Simulation summary

Crystal & Symmetry & Functional & Net moment [μB per atom] \\
\hline
Y₃AlN & #63 & r2SCAN & 0.0 \\